Computed values

Fe5Co4Al (space group R3m) by phonons alone in PBEsol, with the spins held in order, at 300 K => phonon-limited electron MFP at 300 K 32.5 nm, intrinsic (phonon-limited) resistivity ρ at 300 K 5.59 μΩ-cm